Computed values

## Sr6CrRu2O12 in C2/m
r2SCAN+U results
unit cell volume: 569.5 Å³
number of formula units Z: 2

## Ca2LiGa3Al4 in P-4m2, tetragonal
WC results
unit cell volume (10 atoms): 199.5 Å³

## Rb3CeBi2Te6 in C2/m, monoclinic
r2SCAN+rVV10 results
volume of the conventional unit cell (Z = 2): 931.7 Å³

## lanthanum digermanide (LaGe2) in P6/mmm, hexagonal
LDA results
unit cell volume: 68.05 Å³
number of formula units Z: 1

## Ag4CdP12 in Pbcn, orthorhombic
r2SCAN results
unit cell volume: 1324 Å³
number of formula units Z: 4

## WMo3Se2Te6 in Imm2
rVV10 results
unit-cell volume: 609.3 Å³
number of formula units Z: 2
volume per atom: 25.39 Å³

## Tl3PbF5 in P4/nmm
r2SCAN+rVV10 results
unit-cell volume (Z = 2): 368.3 Å³

## Sr2Ca6IrAu in Fm-3m, cubic
r2SCAN results
unit cell volume (Z = 4): 1526 Å³
volume per atom: 38.14 Å³

## KAgFeO2 in Cccm, orthorhombic
PBE+U results
volume of the unit cell (Z = 8): 682.8 Å³

## Ba4ZnBi5 in C2/m, monoclinic
optB88-vdW results
volume of the unit cell (20 atoms): 793.7 Å³

## VMnGe2 in P21
r2SCAN results
unit cell volume: 115.6 Å³
number of formula units Z: 2

## LaNi in Cmcm, orthorhombic
PBE results
volume of the unit cell (8 atoms): 183.9 Å³

## HoPaAl4 in P6/mmm, hexagonal
r2SCAN results
unit cell volume (6 atoms): 123.3 Å³

## Ba5Sb2P2 in Cc, monoclinic
r2SCAN+rVV10 results
unit cell volume (36 atoms): 1311 Å³
volume per atom: 36.42 Å³

## Ni9Ga in P4/m
PBE results
unit cell volume: 111.3 Å³
number of atoms in the cell: 10
volume per atom: 11.13 Å³

## Ba2Eu2InGa3Al4 in I4mm, tetragonal
PET-OMat-S (machine-learned potential) results
unit cell volume: 660.1 Å³
number of formula units Z: 2

## CsMn2F6 in Fd-3m, cubic
r2SCAN results
cell volume V (72 atoms): 1179 Å³

## Zn5S3SeTe in R3m, rhombohedral
HSE12s results
unit cell volume (hexagonal axes): 669.3 Å³
number of atoms in the cell: 30
volume per atom: 22.31 Å³

## InTaF6 in R-3, rhombohedral
r2SCAN results
conventional cell volume (hexagonal axes, Z = 3): 456.7 Å³
volume per atom: 19.03 Å³

## Ni34Zr3O40 in I4/mmm, tetragonal
r2SCAN+U results
volume of the unit cell: 1497 Å³
number of formula units Z: 2

## lutetium(III) telluride (Lu2Te3) in R-3c, rhombohedral
r2SCAN+rVV10 results
volume of the unit cell (hexagonal axes): 995.4 Å³
number of formula units Z: 6

## beta-LiAl in Fd-3m
SevenNet-0 (machine-learned potential) results
unit cell volume (Z = 8): 257.4 Å³
volume per atom: 16.09 Å³

## HgMnF6 in R-3, rhombohedral
r2SCAN+rVV10 results
unit cell volume (hexagonal axes, 24 atoms): 305.3 Å³
volume per atom: 12.72 Å³

## Ga3Ge in Fm-3m, cubic
r2SCAN results
cell volume (16 atoms): 293.6 Å³